DFT results

LiAlS$_{2}$ (lithium aluminum disulfide) (R3m, #160)
functional: LDA
cell volume (hexagonal axes, 12 atoms): 199.8 Å³
volume per atom: 16.65 Å³

Mn$_{3}$Fe$_{2}$Ge$_{2}$Si (Ibam, #72)
functional: r2SCAN
unit-cell volume: 411.8 Å³
number of formula units Z: 4

Cu$_{2}$Ni$_{3}$O$_{5}$ (C2/m, #12)
functional: r²SCAN+U
unit-cell volume (20 atoms): 188.0 Å³

Sc$_{5}$ZrN$_{4}$ (C2/m, #12)
functional: r2SCAN
unit-cell volume: 282.4 Å³
number of formula units Z: 2